First-principles data

Y2ZnO4 (C2/m), hole carriers by HSE06+SOC → maximum PF/τ at 300 K 6.4 ×10¹⁰ W/(m K² s), maximum PF/τ at 600 K 13 ×10¹⁰ W/(m K² s)
Sr3TeS2 (P-3m1), hole carriers by r2SCAN+SOC → maximum PF/τ at 300 K 4.1 ×10¹⁰ W/(m K² s), maximum PF/τ at 600 K 7.8 ×10¹⁰ W/(m K² s), maximum PF/τ at 900 K 12 ×10¹⁰ W/(m K² s)
HgIn4As4Se (R3m), holes by r2SCAN+SOC (remark: The undoped crystal's own electrons and holes change the coefficient by 10 μV/K or more up to 10¹⁹ per cm³ at 300 K, up to 10¹⁹ at 600 K and up to 10²⁰ at 900 K, and the second set's often at heavier doping and lower temperature too. Those values, of which some even have their sign reversed, hang on the gap, and on giving electrons and holes the same relaxation time. r2SCAN can close a real gap) → maximum S²σ/τ at 600 K for abs(S) ≥ 100 μV/K 18 ×10¹⁰ W/(m K² s)
BaTi(PO4)2 (C2/m), electrons by r2SCAN+SOC → maximum PF/τ at 300 K 17 ×10¹⁰ W/(m K² s), maximum PF/τ at 600 K 20 ×10¹⁰ W/(m K² s), maximum PF/τ at 900 K 20 ×10¹⁰ W/(m K² s)